Calculated properties

HSE06 gives the (111) surface of L12 ZrPt3 [Pm-3m] (6.9 Å film) an electron work function of 5.07 eV.